Computed values

* ZnBaO2 (R-3m): PBEsol unit-cell volume (hexagonal axes) 262.8 Å³, number of atoms in the cell 12
* Hg2CdSTe2 (P3m1): PBE unit cell volume 197.8 Å³, number of atoms in the cell 6, volume per atom 32.97 Å³
* Ni2Er4B5 (Pmm2): PBE unit-cell volume 171.6 Å³, number of formula units Z 1
* Zn2Ca2S3Se (P3m1): PBE conventional cell volume 210.8 Å³, number of formula units Z 1, volume per atom 26.35 Å³
* Be2Li4CO2 (P-3m1): r2SCAN unit-cell volume (9 atoms) 67.77 Å³
* NbTaSc2O8 (P2): r2SCAN cell volume 140.5 Å³, number of atoms in the cell 12
* GaHfNi2 (P63/mmc): r2SCAN unit cell volume 113.0 Å³, number of formula units Z 2
* NiPdO2 (R-3m): PET-OMat-S (machine-learned potential) unit cell volume (hexagonal axes, 12 atoms) 135.4 Å³
* GaZn3N3 (R3m): r2SCAN cell volume (hexagonal axes, Z = 3) 243.2 Å³, volume per atom 11.58 Å³
* BiInO3 (R32): PBE volume of the unit cell (hexagonal axes) 455.7 Å³, number of atoms in the cell 30, volume per atom 15.19 Å³
* ordered Si0.5Ge0.5O2 (P63mc): rigid-ion Morse (force field) cell volume V 226.3 Å³, number of atoms in the cell 12
* NaCl3 (Pnma): r2SCAN conventional cell volume (16 atoms) 381.6 Å³
* Ga4Pd2Sc (R-3m): MACE-MPA-0 (machine-learned potential) unit cell volume (hexagonal axes, Z = 3) 361.2 Å³
* Al2Cu3Sc (P-3m1): r2SCAN unit-cell volume (6 atoms) 86.46 Å³
* Pd2GeSi (Cm): PET-OMat-S (machine-learned potential) volume of the unit cell 507.6 Å³, number of formula units Z 8
* matlockite-type SrBrF (P4/nmm): PBE cell volume V 136.3 Å³, number of formula units Z 2